Calculated properties

Within HSE06+D3, tetragonal ZnBeTe2 (I-42d) is found to have a net magnetic moment of 0.0 μB per atom. Within HSEsol, tetragonal Ag4Mg8Ga3SbSe16 (P-4m2) is found to have a net magnetic moment of 0.0 μB per atom.